Calculated properties

Hf2S2SeTe (P3m1) was studied in BEEF-vdW, where its unit cell volume equals 162.1 Å³ and its number of formula units Z equals 1.
MgTiO3 (magnesium metatitanate) (R-3c) was studied in SevenNet-0 (machine-learned potential), where its unit-cell volume (hexagonal axes) equals 315.6 Å³, its number of formula units Z equals 6 and its volume per atom equals 10.52 Å³.
MgZn3O4 (P3m1) was studied in rigid-ion Morse (force field), where its conventional cell volume equals 93.88 Å³ and its number of atoms in the cell equals 8.
Within rev-vdW-DF2, Hf2PtSe4Te2 (P3m1) is found to have a volume of the conventional unit cell of 234.2 Å³, a number of formula units Z of 1 and a volume per atom of 26.02 Å³.
Ti2Cu3Ga (Cmmm) was studied in BEEF-vdW, where its cell volume (12 atoms) equals 174.2 Å³.
Within PBE+U, Na2LiCoF6 (P2_1/c) is found to have a cell volume (20 atoms) of 230.4 Å³ and a volume per atom of 11.52 Å³.
TaAu (P4/nmm) was studied in r2SCAN, where its unit-cell volume (4 atoms) equals 70.40 Å³.
Cs2PdS2 (Cmc2_1) was studied in PBEsol, where its unit-cell volume (Z = 4) equals 580.1 Å³.
Within PBEsol, rock-salt titanium monocarbide is found to have a cell volume V (8 atoms) of 79.39 Å³.
ordered Sn0.25Ge0.75S2 (P-4) was studied in PET-MAD-S 1.6 (machine-learned potential), where its cell volume (12 atoms) equals 303.7 Å³.
Y6Ni2Sn (Immm) was studied in r2SCAN, where its volume of the unit cell equals 929.2 Å³, its number of atoms in the cell equals 36 and its volume per atom equals 25.81 Å³.
ordered AgGa0.25Al1.75 (R3m) was studied in PBEsol, where its cell volume V (hexagonal axes, 36 atoms) equals 658.3 Å³.
Within r2SCAN, PdAuSn8 (C222) is found to have a cell volume V of 495.7 Å³ and a number of atoms in the cell of 20.
BePr3PS4 (P-43m) was studied in PET-OMat-S (machine-learned potential), where its volume of the unit cell (9 atoms) equals 226.0 Å³ and its volume per atom equals 25.11 Å³.
Hf3NbCN3 (Pmmm) was studied in PBEsol, where its cell volume V (8 atoms) equals 91.10 Å³ and its volume per atom equals 11.39 Å³.
AlWCo4 (F-43m) was studied in PBEsol, where its volume of the unit cell equals 274.5 Å³ and its number of atoms in the cell equals 24.